r2SCAN predicts that the (112) face of tetragonal U4Al7Si5 [I4/mmm] (outermost layer U4Al7Si5, subsurface U4Al7Si5) has a workfunction of 3.72 eV.

r2SCAN gives the (100) face of monoclinic Sc4SiTe3 [P2/c] (outermost layer a half layer of Te, subsurface 2 Sc) a workfunction of 4.52 eV.

r2SCAN+rVV10 gives the (101) face of orthorhombic In3Se2 [Fdd2] (outermost layer In, subsurface Se) a workfunction of 4.49 eV.

PBEsol predicts that the (100) surface of TaGa2Al [I4/mmm] (7.6 Å film) has a workfunction of 4.37 eV.

optB86b-vdW predicts that a (10-10) film of HfNbCSn (about 8 Å thick) has a workfunction of 3.99 eV.

HSE06 predicts that the (010) face of monoclinic NbVSb4 [Cm] (3.6 Å thick) has a workfunction of 4.74 eV.

WC predicts that the (0001) face of hexagonal Ag3Sn [P6_3/mmc] (9.5 Å thick) has a workfunction of 4.38 eV.

r2SCAN predicts that the (110) surface of ScPtNiSn [F-43m] (9.0 Å film) has a workfunction of 3.84 eV.

r2SCAN gives the (10-15) surface of ScMoN2 [P63/mmc] a workfunction of 3.22 eV.

r2SCAN predicts that the (101) face of tetragonal LaRuSi3 [I4mm] (outermost layer La, subsurface Si) has a workfunction of 2.25 eV.

r2SCAN predicts that the (101) face of tetragonal CaMnIrGe2 [I-4m2] (outermost layer Ca, subsurface Ir) has a workfunction of 2.51 eV.

r2SCAN predicts that the (100) face of cubic GdMg3 [Fm-3m] (outermost layer GdMg, subsurface 2 Mg) has a workfunction of 3.24 eV.

r2SCAN predicts that the (100) face of cubic ScRh2Al [Fm-3m] (outermost layer 2 Rh, subsurface ScAl) has a workfunction of 4.04 eV.

r2SCAN predicts that the (011) face of orthorhombic Cs5Cd2Tl11 [Amm2] (outermost layer Cs, subsurface Tl) has a workfunction of 1.43 eV.

r2SCAN gives the (110) face of orthorhombic InV2O5 [Cmcm] a workfunction of 4.11 eV.

HSE06 gives the (311) face of simple cubic polonium (7.0 Å thick) a workfunction of 4.80 eV.

r2SCAN gives the (20-1) face of monoclinic Nd2AuP2O [C2/m] (outermost layer P, subsurface Au) a workfunction of 4.80 eV.

r2SCAN predicts that the (110) face of pyrochlore thallium iridate has a workfunction of 5.34 eV.

PBEsol predicts that the (110) surface of NaSrNbVO6 [Fdd2] has a workfunction of 3.84 eV.

r2SCAN predicts that the (001) face of orthorhombic ScNbP [Pnma] has a workfunction of 3.53 eV.

PBEsol predicts that the (11-20) face of NiAs-type IrSb has a workfunction of 4.92 eV.

WC predicts that the (010) face of triclinic Sc5SeS5 [P-1] (16.4 Å thick) has a workfunction of 3.56 eV.

MS-B86bl predicts that the (010) face of orthorhombic Au4Al [Cmmm] (4.9 Å thick) (remark: doubtful) has a workfunction of 4.69 eV.

r2SCAN gives the (310) surface of IrAs3 [Im-3] (ending in As over 2 Ir) a workfunction of 4.88 eV.